Simulation summary

Task: estimate the r²SCAN+SOC result for TaZr$_2$CN$_2$ (I4mm, tetragonal).
Answer: cell volume V (12 atoms) 142.1 Å³

Q: What does LDA give for GaSc$_3$N$_3$As (P3m1, trigonal)?
A: The cell volume V is 123.3 Å³, the number of atoms in the cell is 8 and the volume per atom is 15.41 Å³.

Task: estimate the r2SCAN result for PbLuF5 (C2/c).
Answer: cell volume V (Z = 4) 381.1 Å³ and volume per atom 13.61 Å³

Task: estimate the PET-OMAD-S (machine-learned potential) result for CsIn$_4$Br$_5$ (I4/m, tetragonal).
Answer: cell volume V (Z = 2) 727.8 Å³

Task: estimate the LDA result for MgNiO$_2$ (R-3m, rhombohedral).
Answer: cell volume V (hexagonal axes) 105.7 Å³ and number of formula units Z 3

Task: estimate the PBEsol result for Nb3MoCN2 (Immm).
Answer: cell volume V (Z = 2) 161.9 Å³ and volume per atom 11.56 Å³

Task: estimate the PBE0 result for Cs4TlPb2BiF12 (R-3).
Answer: cell volume V (hexagonal axes, Z = 3) 1408 Å³

Q: What does PBE give for rhombohedral perovskite CsGeBr$_3$?
A: The cell volume V (hexagonal axes) is 568.1 Å³, the number of atoms in the cell is 15 and the volume per atom is 37.87 Å³.

Task: estimate the r2SCAN result for Mg$_2$ZnAs$_2$ (P3m1, trigonal).
Answer: cell volume V (Z = 1) 100.1 Å³

Q: What does PBE give for Zn$_7$S$_5$Se$_2$ (R3m, rhombohedral)?
A: The cell volume V (hexagonal axes, 42 atoms) is 891.9 Å³.

Q: What does vdW-DF-cx give for Y2N (P-3m1)?
A: The cell volume V is 61.83 Å³ and the number of formula units Z is 1.

Q: What does r²SCAN+U give for InAl$_2$TiO$_6$ (R-3, rhombohedral)?
A: The cell volume V (hexagonal axes, Z = 6) is 714.0 Å³ and the volume per atom is 11.90 Å³.

Task: estimate the HSE06 result for SrCaSnPbTe$_4$ (P2/m, monoclinic).
Answer: cell volume V (8 atoms) 276.2 Å³ and volume per atom 34.52 Å³

Task: estimate the PBEsol result for Ni$_7$Sn$_3$ (C2/m, monoclinic).
Answer: cell volume V 260.9 Å³ and number of formula units Z 2

Task: estimate the HISS result for Sr2PdAuIn4 (Amm2).
Answer: cell volume V 401.8 Å³ and number of atoms in the cell 16

Task: estimate the PBEsol result for ZrTiSi (Fmmm, orthorhombic).
Answer: cell volume V 406.5 Å³ and number of formula units Z 8